DFT results

When MgPuS2 (#164) is calculated with DFT (r2SCAN), the electronic DOS at the Fermi energy is 0.10 per eV per atom.

We ran DFT (r2SCAN) on Y6Ir5Pd (Immm) and found that its electronic DOS at the Fermi energy is 0.36 per eV per atom.